Zn8N4HF3 in C222 by PET-MAD-S 1.6 (machine-learned potential) -> unit-cell volume 344.9 Å³, number of atoms in the cell 32
BaCdS2 in Pnma by r2SCAN -> unit cell volume 436.8 Å³, number of formula units Z 4, volume per atom 27.30 Å³